Computed values

| formula | symmetry | theory | depth of the other spin channel's band edge below the valence band maximum [eV] | width of the fully spin-polarized energy window above the CBM [eV] |
|---|---|---|---|---|
| monoclinic Cu1 Mg1 Mn3 O8 | C2/m | r²SCAN+U | 0.38 | 1.71 |